First-principles data

Ba4InO [I41/a] by HSE06 hybrid DFT → theoretical band gap 0.00 eV
HoUSe4 [C2/m] by HSE06 hybrid DFT (remark: 4f levels left out) → theoretical band gap 1.70 eV
monoclinic Ce₄Sn₃Si [Pm] by r2SCAN meta-GGA → theoretical band gap 0.00 eV
tetragonal FeSn₂Te₂F₂ [P4̄m2] by r2SCAN meta-GGA → theoretical band gap 0.12 eV
LaY5C3Se3 [Cm] by r2SCAN+SOC (remark: doubtful: the gap is so narrow that the bands may be crossed or inverted) → theoretical band gap 0.14 eV
rhombohedral KYTe₂ [R3̄m] by HSE06 hybrid DFT → theoretical band gap 1.97 eV
monoclinic Tl₂PmYSe₄ [P2/m] by HSE06 hybrid DFT (remark: 4f levels left out) → theoretical band gap 1.65 eV
monoclinic Nb₂O₅ [C2/m] by HSE06 hybrid DFT → theoretical band gap 4.13 eV [measured: Nb2O5 (phase not stated): band gap = 3.4 eV (n-type)]
tetragonal CsRbCaCl₄ [I4mm], (001) plane strained biaxially by +2.4%, remaining dimensions unchanged by TASK → theoretical band gap 7.38 eV
monoclinic Sr₂V₃O₉ [P2₁/c] by HSE06 hybrid DFT → theoretical band gap 3.10 eV
FrRbMnF5 [Pmmm] by HSE06 hybrid DFT → theoretical band gap 4.19 eV
rhombohedral CrIr₂Pd [R3̄m] by r2SCAN meta-GGA → theoretical band gap 0.00 eV
rhombohedral Sr₂₄Nb₁₅TeO₆₄ [R3m] by HSE06 hybrid DFT → theoretical band gap 2.14 eV
KS2F9 [P-1] by HSE06 hybrid DFT → theoretical band gap 5.57 eV
cubic La₃CoSn [Pm3̄m], (111)-plane biaxial strain: -1.6% by HISS+SOC → theoretical band gap 0.00 eV
orthorhombic Zn₂BrCl₃ [Pmm2] by r2SCAN+rVV10 → theoretical band gap 3.57 eV